Calculations on Mn4 Si4 Ti3 (Immm) with DFT-r2SCAN yield a V_zz(Mn) of 3.75 ×10²¹ V/m², a Mn-site field-gradient asymmetry parameter of 0.87, a modulus of the manganese nuclear quadrupole coupling e²Qq/h of 30.0 MHz and a maximum manganese nuclear quadrupole resonance (NQR) frequency of 8.09 MHz.
With r²SCAN+U, we obtain for Fe1 O4 V2 (C2/c) a V_zz(Fe) of 17.8 ×10²¹ V/m² and a Fe-site field-gradient asymmetry parameter of 0.27.
Calculations on In1 S4 Sn1 Zn1 (Imma) with DFT-r2SCAN yield a V_zz(Zn) of 0.50 ×10²¹ V/m², a Zn-site field-gradient asymmetry parameter of 0.15, a modulus of the zinc nuclear quadrupole coupling e²Qq/h of 1.47 MHz, a maximum zinc nuclear quadrupole resonance (NQR) frequency of 0.439 MHz, a V_zz(In) of 1.13 ×10²¹ V/m² and an In-site field-gradient asymmetry parameter of 0.73.
Calculations on Nb1 Rh1 Si1 (Pnma) with DFT-r2SCAN yield a V_zz(Nb) of -4.82 ×10²¹ V/m², a Nb-site field-gradient asymmetry parameter of 0.25, a modulus of the niobium nuclear quadrupole coupling e²Qq/h of 37.3 MHz, a maximum niobium nuclear quadrupole resonance (NQR) frequency of 6.19 MHz, a V_zz(Rh) of 1.39 ×10²¹ V/m² and a Rh-site field-gradient asymmetry parameter of 0.16.
With r²SCAN+rVV10, we obtain for As2 Br9 Rb3 (P-3m1) a V_zz(As) of -2.82 ×10²¹ V/m², an As-site field-gradient asymmetry parameter of 0.00, a modulus of the arsenic nuclear quadrupole coupling e²Qq/h of 21.2 MHz and a maximum arsenic nuclear quadrupole resonance (NQR) frequency of 10.6 MHz.
Calculations on B2 Ni2 Sr1 (Cmcm) with DFT-r2SCAN yield a V_zz(Sr) of -14.9 ×10²¹ V/m², a Sr-site field-gradient asymmetry parameter of 0.12, a modulus of the strontium nuclear quadrupole coupling e²Qq/h of 110 MHz, a maximum strontium nuclear quadrupole resonance (NQR) frequency of 18.3 MHz, a V_zz(Ni) of 3.79 ×10²¹ V/m² and a Ni-site field-gradient asymmetry parameter of 0.67.
Calculations on Na2InPuTe4 (P2/m) with r²SCAN+rVV10 yield a V_zz(In) of 4.68 ×10²¹ V/m², an In-site field-gradient asymmetry parameter of 0.19, a modulus of the indium nuclear quadrupole coupling e²Qq/h of 87.4 MHz and a maximum indium nuclear quadrupole resonance (NQR) frequency of 14.5 MHz.
Calculations on Br2 Cl4 K2 Pu1 (C2/m) with r²SCAN+U yield a V_zz(K) of -0.36 ×10²¹ V/m², a K-site field-gradient asymmetry parameter of 0.92, a modulus of the potassium nuclear quadrupole coupling e²Qq/h of 0.530 MHz, a maximum potassium nuclear quadrupole resonance (NQR) frequency of 0.300 MHz, a V_zz(Br) of 10.7 ×10²¹ V/m² and a Br-site field-gradient asymmetry parameter of 0.01.